Simulation summary

According to r²SCAN+D3(BJ), ordered GaTe$_{0.625}$Se$_{0.375}$ (space group Pm) (Pm order with 53% unlike pairs) has a relative energy taking the Pm atomic ordering with 36% unlike-species pairs as zero of -6.862 meV/atom.